{"compound": "LiTm₄MnO₈", "space_group": "Cmmm, #65", "method": "PBE+U", "volume of the unit cell (Z = 2) [Å³]": 318.4}
{"compound": "Cd₂SbCl", "space_group": "R3̄m, #166", "method": "PBE", "cell volume (hexagonal axes, 12 atoms) [Å³]": 333.3}
{"compound": "TlInAl2Po4", "space_group": "I422", "method": "PET-MAD-S 1.6 (machine-learned potential)", "unit cell volume (Z = 2) [Å³]": 552.4, "volume per atom [Å³]": 34.53}
{"compound": "CoNi₃Si₈", "space_group": "Pm3̄m, #221", "method": "PBEsol", "unit-cell volume (Z = 1) [Å³]": 154.6, "volume per atom [Å³]": 12.88}
{"compound": "HfZr3C4", "space_group": "I4/mmm", "method": "PET-OMAD-S (machine-learned potential)", "cell volume [Å³]": 201.7, "number of formula units Z": 2}
{"compound": "Tm₅Os₂Te₂", "space_group": "Cmce, #64", "method": "r²SCAN+rVV10", "conventional cell volume (36 atoms) [Å³]": 895.0}
{"compound": "Pr₃Ga₃Ge₂O₁₀S₃", "space_group": "P6̄2c, #190", "method": "rev-vdW-DF2", "unit cell volume [Å³]": 656.9, "number of atoms in the cell": 42}
{"compound": "AuCu₂Sn", "space_group": "P6̄m2, #187", "method": "SevenNet-l3i5 (machine-learned potential)", "unit cell volume (Z = 1) [Å³]": 72.63}
{"compound": "HfSnS₄", "space_group": "Pnc2, #30", "method": "MS-B86bl", "unit cell volume [Å³]": 270.2, "number of formula units Z": 2}
{"compound": "ZnNi₂Ga", "space_group": "P4/mmm, #123", "method": "r²SCAN", "unit-cell volume [Å³]": 47.01, "number of atoms in the cell": 4}
{"compound": "Hf3Co", "space_group": "Cmcm", "method": "r²SCAN+rVV10", "unit-cell volume [Å³]": 301.9, "number of formula units Z": 4}
{"compound": "γ-CuBr", "method": "PBE+SOC", "unit cell volume [Å³]": 187.5, "number of formula units Z": 4}
{"compound": "Au₂In", "space_group": "P6₃/mmc, #194", "method": "SevenNet-l3i5 (machine-learned potential)", "cell volume V (6 atoms) [Å³]": 118.0, "volume per atom [Å³]": 19.67}
{"compound": "C₂SbH₇", "space_group": "Pmn2₁, #31", "method": "r²SCAN+D4", "cell volume V (20 atoms) [Å³]": 245.0}
{"compound": "Ru4Ge3C", "space_group": "R3", "method": "PET-MAD-S 1.6+D3(BJ) (machine-learned potential)", "conventional cell volume (hexagonal axes, 24 atoms) [Å³]": 321.5}
{"compound": "NbW₃Mo₆", "space_group": "P2₁/m, #11", "method": "PET-OMAD-S (machine-learned potential)", "unit cell volume (Z = 2) [Å³]": 312.6}
{"compound": "LaY₄Sb₅", "space_group": "Immm, #71", "method": "r²SCAN+rVV10", "unit-cell volume [Å³]": 612.0, "number of atoms in the cell": 20}
{"compound": "Cu₂ZnSnSe₃S", "space_group": "Cm, #8", "method": "MACE-MPA-0 (machine-learned potential)", "unit cell volume [Å³]": 367.7, "number of formula units Z": 2}
{"compound": "Sn6Si5Ge", "space_group": "Cm", "method": "MACE-MPA-0 (machine-learned potential)", "unit cell volume (Z = 2) [Å³]": 658.7}
{"compound": "Sc₃Zr₆Ga₂Ge₆Te", "space_group": "P4̄m2, #115", "method": "r²SCAN+rVV10", "volume of the unit cell [Å³]": 700.9, "number of atoms in the cell": 36}
{"compound": "PbTi₂SnO₆", "space_group": "P4/mmm, #123", "method": "PBEsol", "cell volume [Å³]": 119.3, "number of atoms in the cell": 10}
{"compound": "La₄As₃Te", "space_group": "Cmmm, #65", "method": "r²SCAN", "volume of the unit cell [Å³]": 493.0, "number of formula units Z": 2}
{"compound": "TaMoRu₃Co₃", "space_group": "P4mm, #99", "method": "SevenNet-0 (machine-learned potential)", "cell volume [Å³]": 106.5, "number of atoms in the cell": 8, "volume per atom [Å³]": 13.31}
{"compound": "TaOs4Al3", "space_group": "I4/mmm", "method": "r²SCAN", "unit-cell volume [Å³]": 226.4, "number of atoms in the cell": 16}